First-principles data

PBEsol predicts that Ti₂Rh₈Zn₃InGa₂ (I4/mmm) has a unit cell volume (Z = 2) of 442.4 Å³.

AM05 predicts that NaNbF₆ (sodium hexafluoroniobate) (Fm3̄m) has a unit cell volume of 608.0 Å³ and a number of atoms in the cell of 32.

r²SCAN gives ScPt₄Al (I4/mmm) a unit cell volume (24 atoms) of 367.4 Å³.

vdW-DF-cx gives Ti₅Al (Cmmm) a unit cell volume of 198.5 Å³ and a number of atoms in the cell of 12.

GFN1-xTB (tight binding) predicts that BeSe (beryllium selenide) (P6₃/mmc) has a unit cell volume of 60.55 Å³ and a number of atoms in the cell of 4.

r²SCAN predicts that BaSi(PO₄)₂ (C2/m) has a unit cell volume (24 atoms) of 300.0 Å³ and a volume per atom of 12.50 Å³.

MACE-MPA-0 (machine-learned potential) predicts that WMnCoGa (I4/mmm) has a unit cell volume of 204.1 Å³ and a number of atoms in the cell of 16.

PBEsol predicts that Ni₂GaSb (Pmn2₁) has a unit cell volume of 118.1 Å³ and a number of atoms in the cell of 8.

PBE gives HfAu₂ (I4/mmm) a unit cell volume of 112.5 Å³, a number of formula units Z of 2 and a volume per atom of 18.75 Å³.

HSE06 gives SnSiGe₂ (Pmn2₁) a unit cell volume of 198.4 Å³, a number of formula units Z of 2 and a volume per atom of 24.80 Å³.

rev-vdW-DF2 predicts that Lu₂S₃ (lutetium sulfide) (Pnma) has a unit cell volume of 401.0 Å³ and a number of atoms in the cell of 20.

r2SCAN+rVV10 predicts that C8H11Cl2CuN2 (P-1) has a unit cell volume of 477.1 Å³, a number of formula units Z of 2 and a volume per atom of 9.940 Å³.

HSE06 gives Cd3HgTe4 (R3m) a unit cell volume (hexagonal axes) of 848.0 Å³, a number of atoms in the cell of 24 and a volume per atom of 35.33 Å³.

PBEsol gives CdHg₄SeS₄ (P1) a unit cell volume of 260.3 Å³ and a number of atoms in the cell of 10.

r²SCAN gives HoNiGe₂ (Cmcm) a unit cell volume of 281.5 Å³ and a number of atoms in the cell of 16.

LDA gives RbKAl₂F₈ (Cmmm) a unit cell volume (24 atoms) of 303.1 Å³.

r2SCAN+D3(BJ)-ATM gives Sb₂OSSe (C2/m) a unit cell volume of 460.2 Å³ and a number of atoms in the cell of 20.

PBEsol gives La2InTe (R-3m) a unit cell volume (hexagonal axes, 12 atoms) of 399.3 Å³.

r²SCAN predicts that Ta₂V₄Co₃C₃ (C2/c) has a unit cell volume of 546.7 Å³ and a number of formula units Z of 4.

HSE06 predicts that Zr₄TaAl (Amm2) has a unit cell volume (Z = 2) of 250.7 Å³.

PBEsol+D3 predicts that Al6PAs3Sb2 (Pmm2) has a unit cell volume of 291.9 Å³ and a number of atoms in the cell of 12.

PET-OMat-S (machine-learned potential) gives WSnO₄ (Cmmm) (remark: doubtful: it relaxed to a cell whose proportions differ from the given one's by over 8%) a unit cell volume (Z = 2) of 150.0 Å³.

r²SCAN gives HfMo₂N₂ (Immm) a unit cell volume (10 atoms) of 119.6 Å³ and a volume per atom of 11.96 Å³.

HSE06 gives Cs₂MgBeCl₆ (Fm3̄m) a unit cell volume of 967.2 Å³, a number of atoms in the cell of 40 and a volume per atom of 24.18 Å³.